Simulation summary

tetragonal NbMo₂ (I4/mmm) by r²SCAN => cell volume (6 atoms) 98.05 Å³, volume per atom 16.34 Å³
orthorhombic Al₄CS₂O₂ (Cmc2₁) by rMS-RPBEl => cell volume 602.8 Å³, number of formula units Z 4
CsPbI2Br (P4/mmm) by PET-MAD-S 1.6 (machine-learned potential) => cell volume (5 atoms) 239.2 Å³
orthorhombic PtNiGeSi (Pmc2₁) by MACE-MPA-0 (machine-learned potential) => cell volume (8 atoms) 115.5 Å³, volume per atom 14.44 Å³
Sc2Zr3N5 (I4/mmm) by r²SCAN => cell volume (20 atoms) 235.6 Å³
CoPtCu3 (Cm) by HSE06 => cell volume (Z = 2) 129.5 Å³, volume per atom 12.95 Å³
trigonal LaGdO₂S (P3m1) by MACE-MPA-0 (machine-learned potential) => cell volume (5 atoms) 93.19 Å³
Co6SnGeC2 (P4/mmm) by PBEsol => cell volume 104.8 Å³, number of atoms in the cell 10
monoclinic Ca₂MoAgO₆ (C2/m) by PBEsol => cell volume 256.4 Å³, number of atoms in the cell 20
gamma-TiH (P4₂/mmc) by r²SCAN => cell volume 39.80 Å³, number of formula units Z 2
SrRe2O8 (P-3) by r²SCAN => cell volume 639.2 Å³, number of atoms in the cell 33
Ba2Al3GaO8 (P3) by r²SCAN => cell volume (14 atoms) 212.1 Å³, volume per atom 15.15 Å³
tetragonal AcCdPO (P4/nmm) by r²SCAN => cell volume (Z = 2) 170.3 Å³
orthorhombic Ba₆ZrTe₃Se₅ (Fmm2) by PBEsol => cell volume (Z = 4) 2277 Å³
orthorhombic Al₅As₂Sb₃ (Imm2) by PBEsol => cell volume 529.6 Å³, number of formula units Z 2
cubic LiPd₇ (Fm3̄m) by r²SCAN => cell volume 466.6 Å³, number of formula units Z 4, volume per atom 14.58 Å³